Computed values

Zn8Al8BiAs7S8 (R3m), (10-11) surface / r²SCAN / surface energy 0.8 J/m²
Zn₅Au(101̄0) surface (P6̄2m), 12.4 Å thick film / r²SCAN / surface energy 1.0 J/m²
Al₅CuY₃(101̄0) surface (P6̄2m), 12.0 Å thick film / LDA (remark: doubtful: it includes the strain energy of another functional's geometry) / surface energy 1.5 J/m²
LaRbSe₂(101̄4) surface (R3̄m) / r²SCAN+rVV10 / surface energy 0.4 J/m²
ZnMg₂Se₆(102̄) surface (P2₁/c) / r²SCAN+rVV10 / surface energy 0.5 J/m²
Ga₄InRh₄Li(121) surface (P4/m) / r²SCAN+rVV10 / surface energy 1.5 J/m²
ZnCr3O4 (Cm), (10-1) surface / r²SCAN (remark: perhaps lowered by a distortion) / surface energy 0.4 J/m²
IrRhOs₂SrB₄(100) surface (P2) / r²SCAN / surface energy 2.0 J/m²
CuPtZr₄(100) surface (I422), 13.3 Å thick film / rev-vdW-DF2 (remark: doubtful: it includes the strain energy of another functional's geometry) / surface energy 2.0 J/m²
IrBa₃(121) surface (Pnma) / r²SCAN / surface energy 0.3 J/m²
AlMn₃Hf₂(213̄1) surface (R3̄m) / r²SCAN / surface energy 2.2 J/m²
ZnRh₂Y₃Mg₃(101̄0) surface (P6̄2m), 12.8 Å thick film / SOGGA (remark: doubtful: it includes the strain energy of another functional's geometry) / surface energy 1.3 J/m²
CuHfGe(001) surface (Pnma), terminated by Cu over Ge / r²SCAN / surface energy 1.8 J/m²
ZnZr₃(211) surface (Pm3̄n), terminated by Zr over ZrZn / r²SCAN / surface energy 1.7 J/m²
NaIrIn5 (P4/mmm), (001) surface / r²SCAN / surface energy 0.5 J/m²
Ti₃CSb(150) surface (Cmcm) / r²SCAN / surface energy 1.6 J/m²